{"formula": "Y3Pd2Ge4", "sg": "C2/m", "xc": "DFT (r2SCAN)", "orbital-resolved DOS at E_F for Y 4d (eV⁻¹ per Y atom)": 0.46, "orbital-resolved DOS at E_F for Pd 4d (eV⁻¹ per Pd atom)": 0.20, "orbital-resolved DOS at E_F for Ge 4s (eV⁻¹ per Ge atom)": 0.020, "orbital-resolved DOS at E_F for Ge 4p (eV⁻¹ per Ge atom)": 0.23}
{"formula": "AgHg2O5N", "sg": "Pnma", "xc": "r²SCAN+rVV10", "DOS effective mass m*_DOS (holes) [m₀]": 7.6, "valence-band effective DOS at 300 K [cm^-3]": 5.3e+20, "energy separation between the two highest valence bands [eV]": 0.00}
{"formula": "Pt2MgSrSi2", "sg": "P-3m1", "xc": "DFT (PBEsol)", "volume [Å³/atom]": 18.9}
{"formula": "Ru7Rh2", "sg": "P-31m", "xc": "hybrid DFT (HSE06)", "lowest q = 0 optical phonon frequency ν_opt (minus sign if imaginary) [cm^-1]": 119.9}
{"formula": "PbMgF6", "sg": "R-3", "xc": "DFT (r2SCAN)", "electron polaron coupling constant α": 4.28, "polaron binding energy for electrons [meV]": 213, "m*_pol (electron) [m₀]": 2.4, "average ħω_LO [meV]": 47}
{"formula": "GaNiV", "sg": "P63/mmc", "xc": "PET-OMat-S (machine-learned potential)", "single-crystal elastic constant C44 [GPa]": 56.03, "ν_H": 0.310, "v_L (polycrystal) [km/s]": 5.800, "polycrystalline transverse sound velocity [km/s]": 3.046, "Debye temperature derived from elastic moduli [K]": 433.6}
{"formula": "Cu2Sb2S5", "sg": "C2/m", "xc": "r²SCAN+rVV10", "energy of exfoliation [meV Å⁻²]": 20.4, "E_exf per atom [meV per atom]": 53, "monolayer DOS at E_F [per eV per atom]": 0.54, "single-layer work function Φ [eV]": 5.98, "vertical distance between the top and bottom atoms of a layer [Å]": 5.67}
{"formula": "RuTeCl", "sg": "P-1", "case": "P-1 order with 62% unlike pairs", "xc": "rev-vdW-DF2", "remark": "doubtful: the gap is so narrow that the bands may be crossed or inverted", "computed energy gap [eV]": 0.11}